- Sn₃O₄ (space group #12): r²SCAN density-of-states mass of the electrons 1.41 mₑ, electron mass in the lightest direction 0.35 mₑ, electron mass in the heaviest direction 1.75 mₑ, electrons' distance to the next band at their edge 0.65 eV, density-of-states mass of the holes 1.31 mₑ, hole mass in the lightest direction 0.50 mₑ
- CrAuS₄ (space group #10): r²SCAN density-of-states mass of the electrons 1.11 mₑ, electron mass in the lightest direction 0.28 mₑ, electron mass in the heaviest direction 5.64 mₑ, electrons' distance to the next band at their edge 0.30 eV, density-of-states mass of the holes 0.57 mₑ, hole mass in the lightest direction 0.39 mₑ
- WHg₂O₄ (space group #15): r²SCAN+rVV10 density-of-states mass of the electrons 1.75 mₑ, electron mass in the lightest direction 0.25 mₑ, electron mass in the heaviest direction 2.92 mₑ, electrons' distance to the next band at their edge 0.35 eV, density-of-states mass of the holes 1.17 mₑ, hole mass in the lightest direction 0.40 mₑ
- alpha-LaS2 (space group P21/c): r²SCAN density-of-states mass of the electrons 0.45 mₑ, electron mass in the lightest direction 0.38 mₑ, electron mass in the heaviest direction 0.64 mₑ, electrons' distance to the next band at their edge 1.32 eV, density-of-states mass of the holes 1.95 mₑ, hole mass in the lightest direction 0.31 mₑ
- BiNaS₂ (space group #129): r²SCAN+rVV10 density-of-states mass of the electrons 0.77 mₑ, electron mass in the lightest direction 0.13 mₑ, electron mass in the heaviest direction 2.07 mₑ, electrons' distance to the next band at their edge 0.18 eV, density-of-states mass of the holes 1.24 mₑ, hole mass in the lightest direction 0.26 mₑ
- ordered Ga₁.₅Al₀.₅O₃ (space group #146): r²SCAN density-of-states mass of the electrons 0.30 mₑ, electron mass in the lightest direction 0.30 mₑ, electron mass in the heaviest direction 0.31 mₑ, electrons' distance to the next band at their edge 3.51 eV, density-of-states mass of the holes 6.70 mₑ, hole mass in the lightest direction 2.00 mₑ
- defect chalcopyrite HgGa2S4 (space group I-4): r²SCAN+rVV10 density-of-states mass of the electrons 0.22 mₑ, electron mass in the lightest direction 0.20 mₑ, electron mass in the heaviest direction 0.29 mₑ, electrons' distance to the next band at their edge 1.84 eV, density-of-states mass of the holes 2.18 mₑ, hole mass in the lightest direction 1.01 mₑ
- ThOS (space group #129): r²SCAN density-of-states mass of the electrons 0.55 mₑ, electron mass in the lightest direction 0.42 mₑ, electron mass in the heaviest direction 1.00 mₑ, electrons' distance to the next band at their edge 1.36 eV, density-of-states mass of the holes 1.38 mₑ, hole mass in the lightest direction 0.80 mₑ
- V₂Tl₄O₇ (space group #164): r²SCAN+rVV10 density-of-states mass of the electrons 3.66 mₑ, electron mass in the lightest direction 1.25 mₑ, electron mass in the heaviest direction 9.80 mₑ, electrons' distance to the next band at their edge 0.00 eV, density-of-states mass of the holes 0.69 mₑ, hole mass in the lightest direction 0.55 mₑ
- AlCd₂AgTe₄ (space group #121): r²SCAN+rVV10 density-of-states mass of the electrons 0.12 mₑ, electron mass in the lightest direction 0.13 mₑ, electron mass in the heaviest direction 0.13 mₑ, electrons' distance to the next band at their edge 1.16 eV, density-of-states mass of the holes 1.00 mₑ, hole mass in the lightest direction 0.60 mₑ
- Sn₂BaSeI₄ (space group #140): r²SCAN+rVV10 density-of-states mass of the electrons 0.55 mₑ, electron mass in the lightest direction 0.19 mₑ, electron mass in the heaviest direction 6.40 mₑ, electrons' distance to the next band at their edge 0.12 eV, density-of-states mass of the holes 3.31 mₑ, hole mass in the lightest direction 0.31 mₑ
- cubic ZnLiSb: r²SCAN density-of-states mass of the electrons 0.61 mₑ, electron mass in the lightest direction 0.14 mₑ, electron mass in the heaviest direction 0.14 mₑ, electrons' distance to the next band at their edge 1.98 eV, density-of-states mass of the holes 1.29 mₑ, hole mass in the lightest direction 0.23 mₑ
- ZnGeSbP (space group #33): r²SCAN+rVV10 density-of-states mass of the electrons 0.82 mₑ, electron mass in the lightest direction 0.22 mₑ, electron mass in the heaviest direction 1.66 mₑ, electrons' distance to the next band at their edge 0.29 eV, density-of-states mass of the holes 0.68 mₑ, hole mass in the lightest direction 0.42 mₑ
- FeKSe₂ (space group #12): r²SCAN density-of-states mass of the electrons 8.006 mₑ, electron mass in the lightest direction 2.376 mₑ, electron mass in the heaviest direction 19.137 mₑ, electrons' distance to the next band at their edge 0.04 eV, density-of-states mass of the holes 2.505 mₑ, hole mass in the lightest direction 0.741 mₑ
- GaBaSbO (space group #63): r²SCAN density-of-states mass of the electrons 0.21 mₑ, electron mass in the lightest direction 0.07 mₑ, electron mass in the heaviest direction 0.46 mₑ, electrons' distance to the next band at their edge 1.25 eV, density-of-states mass of the holes 1.01 mₑ, hole mass in the lightest direction 0.24 mₑ
- LiCr2SbO6 (space group R3): r²SCAN+U density-of-states mass of the electrons 2.82 mₑ, electrons' least distance to the next band, among the states near their edge 0.41 eV, electron mass in the lightest direction 1.61 mₑ, electron mass in the heaviest direction 2.45 mₑ, electrons' distance to the next band at their edge 0.59 eV, density-of-states mass of the holes 13.25 mₑ